DFT results

| Compound | Space group | Method | Result |
|---|---|---|---|
| AlNO4 | No. 154 | DFT (PBEsol) | unit cell volume (Z = 3) 176.8 Å³ |
| B2 YRh | No. 221 | DFT-LDA | unit cell volume (Z = 1) 37.74 Å³ |
| Sn4SiGe3 | No. 6 | DFT (PBEsol) | unit cell volume 224.9 Å³; number of formula units Z 1 |
| ZnPaSbO6 | No. 149 | r2SCAN meta-GGA | unit cell volume (Z = 1) 112.4 Å³ |